Simulation summary

formula, space group, functional, remark, result
rhombohedral LuUO₄, R3̄m, r2SCAN+U, -, volume of the unit cell (hexagonal axes) 225.4 Å³; number of formula units Z 3
monoclinic SBrCl₃, Pc, r2SCAN+rVV10, -, volume of the unit cell (10 atoms) 265.7 Å³
tetragonal Sc₃BC₃, P4/mmm, HISS, -, volume of the unit cell 86.20 Å³; number of formula units Z 1
Al5N2As3, I-4m2, PET-OMat-S (machine-learned potential), -, volume of the unit cell 343.5 Å³; number of atoms in the cell 20
orthorhombic PbB₄O₇, Pmn2₁, revPBE+D3, -, volume of the unit cell (Z = 2) 207.6 Å³; volume per atom 8.650 Å³
CuAu4, C2/m, r2SCAN, -, volume of the unit cell (Z = 2) 164.3 Å³; volume per atom 16.43 Å³
rhombohedral Ti₅Hg₂C₃, R3̄m, r2SCAN, -, "volume of the unit cell (hexagonal axes, 30 atoms) 414.0 Å³; volume per atom 13.80 Å³"
rhombohedral ZnIn₂Te₄, R3m, r2SCAN+D4, -, volume of the unit cell (hexagonal axes) 691.2 Å³; number of formula units Z 3; volume per atom 32.91 Å³
covellite CuS, -, optB88-vdW, -, volume of the unit cell (Z = 6) 208.0 Å³
orthorhombic MgZnO₂, Pmc2₁, PBEsol, -, volume of the unit cell 94.62 Å³; number of atoms in the cell 8
orthorhombic Zr₂MoWSi₈, C222, MACE-MPA-0 (machine-learned potential), -, volume of the unit cell 359.8 Å³; number of atoms in the cell 24; volume per atom 14.99 Å³
tetragonal MoCr₃Rh₄, I4/mmm, PBEsol, not the ground state, volume of the unit cell (Z = 2) 206.6 Å³
orthorhombic Li₂Mg, Cmcm, r2SCAN, -, volume of the unit cell 248.4 Å³; number of atoms in the cell 12
cubic AlIn₃P₄, P4̄3m, PBEsol, -, volume of the unit cell 192.1 Å³; number of formula units Z 1
orthorhombic Re₃HSe₄, Cmcm, r2SCAN+rVV10, -, volume of the unit cell (64 atoms) 1304 Å³; volume per atom 20.37 Å³
Ba4Cd2BiAs3, Cm, MACE-MPA-0 (machine-learned potential), -, volume of the unit cell 709.8 Å³; number of atoms in the cell 20
monoclinic SnTa₂O₆, Pc, r2SCAN, -, volume of the unit cell (18 atoms) 241.2 Å³
InGa7Se6S2, P3m1, HSE06+D3(BJ), -, volume of the unit cell (16 atoms) 374.3 Å³
orthorhombic Mn₃Co₄Ge₄, Immm, PBE, -, volume of the unit cell 297.0 Å³; number of atoms in the cell 22
hexagonal MgZnSe₂, P6̄m2, r2SCAN, -, volume of the unit cell 94.05 Å³; number of formula units Z 1
hexagonal Y₃CoAl₃Sn₂, P6̄2m, MS2, -, volume of the unit cell (9 atoms) 189.9 Å³
monoclinic C₈H₇Cl₄N₂O₂, P2₁/m, rVV10, -, volume of the unit cell (46 atoms) 539.4 Å³
cubic Rb₃SO₄F, P4̄3m, r2SCAN, -, volume of the unit cell 178.4 Å³; number of atoms in the cell 9
rhombohedral Mg₂Zn₂Mo₅N₉, R3m, r2SCAN, -, "volume of the unit cell (hexagonal axes, 54 atoms) 544.3 Å³"
orthorhombic WMo, Cmm2, EAM (force field), -, volume of the unit cell 253.0 Å³; number of atoms in the cell 16
zinc-blende GaBi, -, r2SCAN, -, volume of the unit cell 256.6 Å³; number of formula units Z 4
monoclinic Cs₃ErTe₃, C2/m, r2SCAN, -, volume of the unit cell 1501 Å³; number of formula units Z 4
monoclinic Sr₄N₂FBr, C2/m, HSE06, -, volume of the unit cell 347.7 Å³; number of atoms in the cell 16; volume per atom 21.73 Å³
orthorhombic SrB₄O₇, Pmn2₁, r2SCAN, -, volume of the unit cell (24 atoms) 201.1 Å³
cubic HfNb₃C₄, Pm3̄m, r2SCAN, -, volume of the unit cell 92.24 Å³; number of formula units Z 1
orthorhombic CrAs₂, Pnnm, PBEsol, not the ground state, volume of the unit cell (Z = 2) 100.2 Å³
monoclinic Bi₄SSeTe₄, C2/m, PET-OMAD-S+D3(BJ) (machine-learned potential), -, volume of the unit cell 586.0 Å³; number of formula units Z 2